Computed values

CoPdB2 [P21/c], 2 + 2 superlattice | PBEsol+DMFT | γel: 7.172 mJ/(mol K²)
Ba-Ag-In compound Ba₆Ag₅In [Immm] | DFT (r2SCAN) | energy above the hull (EAH): 43 meV per atom | E_coh per atom: 2.69 eV/atom | D(EF): 0.85 per eV per atom | bare linear specific-heat coefficient γb: 24.1 mJ/(mol K²) | mass density: 5.86 g cm⁻³
NaBrO₃ [P2₁3] | DFT (r2SCAN) | 50 K vibrational entropy: 13.0 J/(mol K) | 100 K vibrational entropy: 41.5 J/(mol K) | 200 K vibrational entropy: 90.0 J/(mol K) | 298 K vibrational entropy: 126.5 J/(mol K) | 600 K vibrational entropy: 202.5 J/(mol K) | 1000 K vibrational entropy: 263.0 J/(mol K) [observed: standard entropy = 128.9 J/(mol K) (298 K)]
cobalt tin arsenide (CoSnAs) [Pmn2₁] | DFT (r2SCAN) | energy above the hull (EAH): 86 meV per atom | E_coh per atom: 3.67 eV/atom | D(EF): 0.58 per eV per atom | bare linear specific-heat coefficient γb: 4.08 mJ/(mol K²) | mass density: 7.88 g cm⁻³ | formation energy E_f calculated with spin–orbit coupling (SOC): -0.052 eV/atom
Mn13Si3 [P4mm] | DFT (r2SCAN) | energy above the hull (EAH): 60 meV per atom | E_coh per atom: 3.65 eV/atom | D(EF): 0.61 per eV per atom | bare linear specific-heat coefficient γb: 22.9 mJ/(mol K²) | mass density: 6.61 g cm⁻³
Gd2Si2O7 [P-1] | DFT (r2SCAN) | CV at 50 K: 32 J/(mol K) | CV at 100 K: 80 J/(mol K) | CV at 200 K: 148 J/(mol K) | CV at 298 K: 189 J/(mol K) | CV at 600 K: 243 J/(mol K) | CV at 1000 K: 262 J/(mol K)
palladium sulfide (PdS) [P4₂/mmc] | DFT (r2SCAN) | energy above the hull (EAH): 8 meV per atom | E_coh per atom: 3.99 eV/atom | D(EF): 0.06 per eV per atom | bare linear specific-heat coefficient γb: 0.30 mJ/(mol K²) | mass density: 6.10 g cm⁻³ [observed: PdS (P42/m): cohesive energy = 3.8 eV per atom, density = 6.6 g/cm³ (298 K)]
La4PdAu3 [Pmm2] | DFT (r2SCAN) | energy above the hull (EAH): 4 meV per atom | E_coh per atom: 4.64 eV/atom | D(EF): 0.81 per eV per atom | bare linear specific-heat coefficient γb: 15.28 mJ/(mol K²) | mass density: 9.56 g cm⁻³ | formation energy E_f calculated with spin–orbit coupling (SOC): -0.905 eV/atom